Calculated properties

tetragonal BaFe2As2 (I4/mmm) / AM05+SOC / density of states N(E) averaged over approximately EF ± 0.2 eV 0.660 states/eV per atom
Heusler InAu₂Zr (No. 225) / LDA / density of states N(E) averaged over approximately EF ± 0.2 eV 0.337 states/eV per atom
HfTa₃C₄ (No. 123) / r²SCAN / density of states N(E) averaged over approximately EF ± 0.2 eV 0.290 states/eV per atom
L12 SnPt₃ (No. 221) / r²SCAN / density of states N(E) averaged over approximately EF ± 0.2 eV 0.278 states/eV per atom / average electron speed at the Fermi level 3.259 10⁵ m/s / direction-averaged Drude plasma frequency 2.358 eV / orientation-averaged ρλ product 31.58 10⁻¹⁶ Ω m²
Au₂Zr (No. 139) / PBE / density of states N(E) averaged over approximately EF ± 0.2 eV 0.587 states/eV per atom / average electron speed at the Fermi level 2.422 10⁵ m/s
Mo₃Nb (No. 123) / WC / density of states N(E) averaged over approximately EF ± 0.2 eV 0.518 states/eV per atom / average electron speed at the Fermi level 7.183 10⁵ m/s
Co₂AsI, two-dimensional structure, on the lattice of Fe2AsI / PBEsol (remark: doubtful) / density of states N(E) averaged over approximately EF ± 0.2 eV 1.009 states/eV per atom
MnPd (No. 123) / PBEsol (remark: not the ground state) / density of states N(E) averaged over approximately EF ± 0.2 eV 0.436 states/eV per atom / average electron speed at the Fermi level 5.480 10⁵ m/s / near-EF spin polarization -40.42 % / highest spin magnetic moment among all atomic sites 3.873 μB / direction-averaged Drude plasma frequency 6.121 eV / ħω_p,ab 5.532 eV [lab value: MnPd (CuAuI type, P4/mmm): ordered moment 4.4 μB (for Mn, 298 K, neutron diffraction)]
LaRu2P2 (I4/mmm), on the lattice of LaNi2P2 / WC / density of states N(E) averaged over approximately EF ± 0.2 eV 0.452 states/eV per atom
Sn₂CaGe₂ (No. 164) / PBE+D3(BJ) / density of states N(E) averaged over approximately EF ± 0.2 eV 0.281 states/eV per atom
Ni₂CaSi₂ (No. 139) / LDA / density of states N(E) averaged over approximately EF ± 0.2 eV 0.556 states/eV per atom
AlB2-type ScB2 (P6/mmm), +1.6% biaxial strain in the (10-10) plane, other dimensions held / PBEsol / density of states N(E) averaged over approximately EF ± 0.2 eV 0.316 states/eV per atom / average electron speed at the Fermi level 5.977 10⁵ m/s / direction-averaged Drude plasma frequency 5.573 eV / orientation-averaged ρλ product 9.848 10⁻¹⁶ Ω m² / strain energy 7.942 meV per atom / mean biaxial stress (tension positive) 7.799 GPa
Ga₃Pt₂ (No. 164), +0.75% biaxial strain in the (0001) plane / r²SCAN / density of states N(E) averaged over approximately EF ± 0.2 eV 0.227 states/eV per atom / direction-averaged Drude plasma frequency 5.426 eV / ħω_p,ab 5.909 eV / c-axis Drude plasma frequency 4.300 eV / orientation-averaged ρλ product 16.05 10⁻¹⁶ Ω m² / ρ0λ within the basal plane 14.04 10⁻¹⁶ Ω m²
TaWNbSi₆ (No. 42) / PBE / density of states N(E) averaged over approximately EF ± 0.2 eV 0.259 states/eV per atom
AlTi₃B (No. 221) / r²SCAN / density of states N(E) averaged over approximately EF ± 0.2 eV 0.554 states/eV per atom / direction-averaged Drude plasma frequency 3.392 eV / orientation-averaged ρλ product 14.92 10⁻¹⁶ Ω m²
TiWN (P3m1) / PBEsol / density of states N(E) averaged over approximately EF ± 0.2 eV 0.397 states/eV per atom / average electron speed at the Fermi level 5.468 10⁵ m/s / VRH shear modulus G 142.5 GPa / Young's modulus E in the Hill approximation 364.1 GPa / elastic tensor component C11 486.5 GPa / elastic tensor component C12 128.0 GPa